Simulation summary

CuHg2AlSe4 (space group I-4), at 300 K by r²SCAN+rVV10 → lattice thermal conductivity 0.71 W/(m·K), k_L (no isotope scattering) 0.71 W/(m·K), lattice thermal conductivity κ_L for 100 nm grains 0.50 W/(m·K), lattice contribution to the thermal diffusivity 0.45 mm²/s, volumetric specific heat at constant volume 1.58 MJ/(m³ K), heat-capacity-weighted anharmonic phonon linewidth as a percentage of frequency 5.4
Lu4Zr3O12 (space group P1), at 600 K by r²SCAN → κ_L,a 2.0 W/(m·K), κ_ph ∥ b 1.9 W/(m·K), c-axis lattice thermal conductivity 1.7 W/(m·K)
NaEuAsS4 (space group Ama2), at 300 K by r²SCAN → lattice thermal conductivity 0.58 W/(m·K), k_L (no isotope scattering) 0.58 W/(m·K), lattice thermal conductivity κ_L for 100 nm grains 0.49 W/(m·K), lattice contribution to the thermal diffusivity 0.37 mm²/s, volumetric specific heat at constant volume 1.58 MJ/(m³ K), heat-capacity-weighted anharmonic phonon linewidth as a percentage of frequency 5.7
double perovskite Ca2ScOsO6, at a temperature of 300 K by r²SCAN → lattice thermal conductivity 6.7 W/(m·K), k_L (no isotope scattering) 6.7 W/(m·K), lattice thermal conductivity κ_L for 100 nm grains 4.5 W/(m·K), lattice contribution to the thermal diffusivity 2.4 mm²/s, volumetric specific heat at constant volume 2.72 MJ/(m³ K), heat-capacity-weighted anharmonic phonon linewidth as a percentage of frequency 1.9
K1 S1 Sc1 Se1 (space group No. 160), at a temperature of 600 K by r²SCAN → lattice thermal conductivity 2.2 W/(m·K), k_L (no isotope scattering) 2.2 W/(m·K), lattice thermal conductivity κ_L for 100 nm grains 1.9 W/(m·K), lattice contribution to the thermal diffusivity 1.3 mm²/s, volumetric specific heat at constant volume 1.66 MJ/(m³ K), heat-capacity-weighted anharmonic phonon linewidth as a percentage of frequency 3.7
Gd1 Mo1 N3 (space group No. 15), at a temperature of 300 K by r²SCAN → κ_L,a 4.3 W/(m·K), κ_ph ∥ b 3.3 W/(m·K), c-axis lattice thermal conductivity 6.4 W/(m·K)
Al2 Ba1 S6 Sn1 (space group No. 15), at a temperature of 300 K by r²SCAN+rVV10 → lattice thermal conductivity 2.1 W/(m·K), k_L (no isotope scattering) 2.1 W/(m·K), lattice thermal conductivity κ_L for 100 nm grains 1.3 W/(m·K), lattice contribution to the thermal diffusivity 1.3 mm²/s, volumetric specific heat at constant volume 1.55 MJ/(m³ K), heat-capacity-weighted anharmonic phonon linewidth as a percentage of frequency 2.1
Zn3MnSe4 (space group P-43m), at 600 K by r²SCAN → lattice thermal conductivity 5.5 W/(m·K), k_L (no isotope scattering) 5.5 W/(m·K), lattice thermal conductivity κ_L for 100 nm grains 3.3 W/(m·K), lattice contribution to the thermal diffusivity 3.1 mm²/s, volumetric specific heat at constant volume 1.75 MJ/(m³ K), heat-capacity-weighted anharmonic phonon linewidth as a percentage of frequency 2.9
Cu6ZrWS8 (space group F-43m), at 300 K by r²SCAN → lattice thermal conductivity 2.9 W/(m·K), k_L (no isotope scattering) 2.9 W/(m·K), lattice thermal conductivity κ_L for 100 nm grains 1.6 W/(m·K), lattice contribution to the thermal diffusivity 1.6 mm²/s, volumetric specific heat at constant volume 1.81 MJ/(m³ K), heat-capacity-weighted anharmonic phonon linewidth as a percentage of frequency 3.7
Ba3 P4 (space group No. 43), at a temperature of 300 K by r²SCAN+rVV10 → κ_L,a 1.6 W/(m·K), κ_ph ∥ b 1.3 W/(m·K), c-axis lattice thermal conductivity 1.7 W/(m·K)
Mn3 O10 Sr4 (space group No. 64), at a temperature of 600 K by r²SCAN+U → lattice thermal conductivity 1.4 W/(m·K), k_L (no isotope scattering) 1.4 W/(m·K), lattice thermal conductivity κ_L for 100 nm grains 1.3 W/(m·K), lattice contribution to the thermal diffusivity 0.45 mm²/s, volumetric specific heat at constant volume 3.07 MJ/(m³ K), heat-capacity-weighted anharmonic phonon linewidth as a percentage of frequency 7.4
CdBeS2 (space group P-4m2), at 300 K by r²SCAN → κ_L,a 15 W/(m·K), κ_ph ∥ b 15 W/(m·K), c-axis lattice thermal conductivity 11 W/(m·K)
BaFe2OS2 (space group Pmmn), at 300 K by r²SCAN → lattice thermal conductivity 4.3 W/(m·K), k_L (no isotope scattering) 4.3 W/(m·K), lattice thermal conductivity κ_L for 100 nm grains 2.7 W/(m·K), lattice contribution to the thermal diffusivity 2.4 mm²/s, volumetric specific heat at constant volume 1.82 MJ/(m³ K), heat-capacity-weighted anharmonic phonon linewidth as a percentage of frequency 1.9
YNbN2 (space group P63/mmc), at 600 K by r²SCAN → lattice thermal conductivity 34 W/(m·K), k_L (no isotope scattering) 34 W/(m·K), lattice thermal conductivity κ_L for 100 nm grains 20 W/(m·K), lattice contribution to the thermal diffusivity 11 mm²/s, volumetric specific heat at constant volume 3.15 MJ/(m³ K), heat-capacity-weighted anharmonic phonon linewidth as a percentage of frequency 0.70
Li6 O6 Te1 (space group No. 148), at a temperature of 300 K by r²SCAN → lattice thermal conductivity 4.3 W/(m·K), k_L (no isotope scattering) 4.3 W/(m·K), lattice thermal conductivity κ_L for 100 nm grains 3.3 W/(m·K), lattice contribution to the thermal diffusivity 1.4 mm²/s, volumetric specific heat at constant volume 3.10 MJ/(m³ K), heat-capacity-weighted anharmonic phonon linewidth as a percentage of frequency 6.1
CuTi2O5 (space group C2/c), at 300 K by r²SCAN → lattice thermal conductivity 5.4 W/(m·K), k_L (no isotope scattering) 5.5 W/(m·K), lattice thermal conductivity κ_L for 100 nm grains 4.3 W/(m·K), lattice contribution to the thermal diffusivity 1.8 mm²/s, volumetric specific heat at constant volume 2.98 MJ/(m³ K), heat-capacity-weighted anharmonic phonon linewidth as a percentage of frequency 3.0
GdFeO3-type YTiO3, at a temperature of 300 K by r²SCAN+U → lattice thermal conductivity 6.0 W/(m·K), k_L (no isotope scattering) 6.0 W/(m·K), lattice thermal conductivity κ_L for 100 nm grains 4.3 W/(m·K), lattice contribution to the thermal diffusivity 2.1 mm²/s, volumetric specific heat at constant volume 2.82 MJ/(m³ K), heat-capacity-weighted anharmonic phonon linewidth as a percentage of frequency 2.0
In3 Se3 Te1 (space group No. 148), at a temperature of 300 K by r²SCAN+rVV10 (remark: metallic, and in good metals electrons carry most of the heat; the lattice part leaves out scattering by electrons, so may be too high) → κ_L,a 1.7 W/(m·K), κ_ph ∥ b 1.7 W/(m·K), c-axis lattice thermal conductivity 0.57 W/(m·K)
CuAlGeS4 (space group I-4), at 600 K by r²SCAN → κ_L,a 3.8 W/(m·K), κ_ph ∥ b 3.8 W/(m·K), c-axis lattice thermal conductivity 5.0 W/(m·K)
LaCuTeS (space group P21/c), at 600 K by r²SCAN → κ_L,a 0.78 W/(m·K), κ_ph ∥ b 1.2 W/(m·K), c-axis lattice thermal conductivity 0.83 W/(m·K)
Ba2 O5 Sc2 (space group No. 55), at a temperature of 600 K by r²SCAN → κ_L,a 2.7 W/(m·K), κ_ph ∥ b 2.2 W/(m·K), c-axis lattice thermal conductivity 2.3 W/(m·K)
Al1 Co1 O3 (space group No. 148), at a temperature of 600 K by r²SCAN+U → κ_L,a 18 W/(m·K), κ_ph ∥ b 18 W/(m·K), c-axis lattice thermal conductivity 17 W/(m·K)
Fe1 Se5 Th2 (space group No. 15), at a temperature of 300 K by r²SCAN → κ_L,a 1.2 W/(m·K), κ_ph ∥ b 1.0 W/(m·K), c-axis lattice thermal conductivity 1.5 W/(m·K)
AgIn3P2Se2 (space group P-4m2), at 300 K by r²SCAN+rVV10 → lattice thermal conductivity 1.6 W/(m·K), k_L (no isotope scattering) 1.6 W/(m·K), lattice thermal conductivity κ_L for 100 nm grains 1.3 W/(m·K), lattice contribution to the thermal diffusivity 1.1 mm²/s, volumetric specific heat at constant volume 1.46 MJ/(m³ K), heat-capacity-weighted anharmonic phonon linewidth as a percentage of frequency 4.4
Co1 O10 P2 Ti2 (space group No. 14), at a temperature of 300 K by r²SCAN+U → lattice thermal conductivity 4.7 W/(m·K), k_L (no isotope scattering) 4.7 W/(m·K), lattice thermal conductivity κ_L for 100 nm grains 3.6 W/(m·K), lattice contribution to the thermal diffusivity 2.0 mm²/s, volumetric specific heat at constant volume 2.38 MJ/(m³ K), heat-capacity-weighted anharmonic phonon linewidth as a percentage of frequency 1.8
Al1 Cl4 Cu1 (space group No. 112), at a temperature of 300 K by r²SCAN → lattice thermal conductivity 0.58 W/(m·K), k_L (no isotope scattering) 0.58 W/(m·K), lattice thermal conductivity κ_L for 100 nm grains 0.50 W/(m·K), lattice contribution to the thermal diffusivity 0.38 mm²/s, volumetric specific heat at constant volume 1.52 MJ/(m³ K), heat-capacity-weighted anharmonic phonon linewidth as a percentage of frequency 7.6
Ba3 Cu1 O6 Pt1 (space group No. 15), at a temperature of 300 K by r²SCAN → κ_L,a 5.2 W/(m·K), κ_ph ∥ b 3.5 W/(m·K), c-axis lattice thermal conductivity 5.3 W/(m·K)
Cu1 In1 S2 (space group No. 33), at a temperature of 300 K by r²SCAN → lattice thermal conductivity 8.1 W/(m·K), k_L (no isotope scattering) 8.2 W/(m·K), lattice thermal conductivity κ_L for 100 nm grains 3.4 W/(m·K), lattice contribution to the thermal diffusivity 4.5 mm²/s, volumetric specific heat at constant volume 1.79 MJ/(m³ K), heat-capacity-weighted anharmonic phonon linewidth as a percentage of frequency 1.8 [expt.: Cu1 In1 S2 (chalcopyrite, I-42d): thermal conductivity = 0.037 W/(cm K)]
Mg3 Mo1 N4 (space group No. 31), at a temperature of 600 K by r²SCAN → lattice thermal conductivity 18 W/(m·K), k_L (no isotope scattering) 19 W/(m·K), lattice thermal conductivity κ_L for 100 nm grains 11 W/(m·K), lattice contribution to the thermal diffusivity 6.1 mm²/s, volumetric specific heat at constant volume 2.93 MJ/(m³ K), heat-capacity-weighted anharmonic phonon linewidth as a percentage of frequency 1.6
kyanite-type Al2GeO5, at a temperature of 300 K by r²SCAN → lattice thermal conductivity 22 W/(m·K), k_L (no isotope scattering) 22 W/(m·K), lattice thermal conductivity κ_L for 100 nm grains 10 W/(m·K), lattice contribution to the thermal diffusivity 7.7 mm²/s, volumetric specific heat at constant volume 2.80 MJ/(m³ K), heat-capacity-weighted anharmonic phonon linewidth as a percentage of frequency 0.81
Fe1 O6 Sc2 Sn1 (space group No. 1), at a temperature of 600 K by r²SCAN+U → κ_L,a 4.4 W/(m·K), κ_ph ∥ b 4.3 W/(m·K), c-axis lattice thermal conductivity 4.1 W/(m·K)
MgMnF6 (space group R-3), at 600 K by r²SCAN+U → lattice thermal conductivity 4.0 W/(m·K), k_L (no isotope scattering) 4.0 W/(m·K), lattice thermal conductivity κ_L for 100 nm grains 3.5 W/(m·K), lattice contribution to the thermal diffusivity 1.2 mm²/s, volumetric specific heat at constant volume 3.31 MJ/(m³ K), heat-capacity-weighted anharmonic phonon linewidth as a percentage of frequency 4.9